DFT results

formula	space group	functional	result
Bi1 Cu6 Sb1 Sn2	P6̄m2	rSCAN	cell volume (10 atoms) 182.4 Å³
Al1 Ga1 Mg1 S3 Se1	Cm	DFT (PBEsol)	cell volume 627.1 Å³; number of atoms in the cell 28; volume per atom 22.39 Å³
CaIn2Se4	I422	PET-OMAD-S (machine-learned potential)	unit cell volume (14 atoms) 373.9 Å³; volume per atom 26.71 Å³
As1 C2 V4	Pnma	r2SCAN meta-GGA	volume of the conventional unit cell 312.5 Å³; number of formula units Z 4; volume per atom 11.16 Å³
Sc4PAsBiSb	Imma	PET-OMat-S (machine-learned potential)	unit cell volume (Z = 4) 734.3 Å³
CaC₂-III	-	DFT (PBEsol)	unit cell volume 187.7 Å³; number of atoms in the cell 12; volume per atom 15.64 Å³
FeSi-type RuSi	-	DFT (PBE)	volume of the unit cell (8 atoms) 106.1 Å³
As1 Bi1 O4	I4₁/a	DFT (PBEsol)	unit cell volume (24 atoms) 303.8 Å³
GaAl3Sb4	P-43m	r2SCAN+D4	unit cell volume 232.0 Å³; number of formula units Z 1
2H delafossite CuInO₂	-	r2SCAN meta-GGA	conventional cell volume 109.4 Å³; number of formula units Z 2
Al1 In3 Te4	I422	HISS	unit-cell volume 508.2 Å³; number of atoms in the cell 16; volume per atom 31.76 Å³
Li1 O4 P1 Zn1	I4̄	MACE-MPA-0 (machine-learned potential)	volume of the unit cell 174.4 Å³; number of atoms in the cell 14
Nb1 P1 Se1	Immm	DFT (PBEsol)	unit cell volume (Z = 4) 204.2 Å³
Pt3 Sc2 Y1	P4/mmm	r2SCAN meta-GGA	unit cell volume 112.8 Å³; number of formula units Z 1
Al1 As2 Sc1	I4₁/amd	MACE-MPA-0 (machine-learned potential)	volume of the conventional unit cell 317.0 Å³; number of formula units Z 4
Mo1 W5	Cmmm	PET-OMat-S (machine-learned potential)	volume of the unit cell (Z = 2) 193.3 Å³
Al1 N4 Sc3	Pm3̄m	DFT (PBEsol)	conventional cell volume 84.54 Å³; number of atoms in the cell 8
CsSnFBr2	P21/m	DFT (PBEsol)	conventional cell volume (10 atoms) 303.4 Å³
N5 Sc3 Y2	R3̄m	r2SCAN meta-GGA	volume of the unit cell (hexagonal axes) 381.9 Å³; number of formula units Z 3
Ca1 Ir1 O3	Pnma	r2SCAN meta-GGA	unit cell volume 230.8 Å³; number of formula units Z 4
ThTc2	P63/mmc	r2SCAN meta-GGA	volume of the unit cell 231.7 Å³; number of atoms in the cell 12
Ag3 Cu5	P2/m	EAM (force field)	cell volume 114.2 Å³; number of formula units Z 1; volume per atom 14.28 Å³
C4 Hf1 Sc5	C2/m	r2SCAN meta-GGA	unit cell volume (20 atoms) 310.8 Å³
Si2 Sn1	Fm3̄m	PET-OMAD-S (machine-learned potential)	cell volume V (12 atoms) 269.2 Å³
C₁₂H₁₆AgBF₄N₄O₂	P4̄	r2SCAN+rVV10	unit cell volume 404.4 Å³; number of formula units Z 1; volume per atom 10.11 Å³
Al1 F7 Li2 Mn1	Imma	PBE+U	volume of the unit cell (Z = 4) 532.4 Å³; volume per atom 12.10 Å³
Ti4FePd3	P4/mmm	EAM (force field)	conventional cell volume (Z = 1) 128.2 Å³
Cl1 In1 S1	P2₁/m	vdW-DF3-opt2	volume of the conventional unit cell 147.3 Å³; number of atoms in the cell 6
Mo	-	revPBE	unit-cell volume 31.89 Å³; number of atoms in the cell 2
La6 Ni1 Sn2	Fm3̄m	r2SCAN meta-GGA	cell volume V (36 atoms) 1117 Å³; volume per atom 31.03 Å³
Pd1 Sr2	I4/mmm	SevenNet-l3i5 (machine-learned potential)	conventional cell volume 211.3 Å³; number of atoms in the cell 6; volume per atom 35.21 Å³
Cd1 Pb4 S1 Te4	R3̄m	DFT-LDA	conventional cell volume (hexagonal axes, 30 atoms) 879.3 Å³; volume per atom 29.31 Å³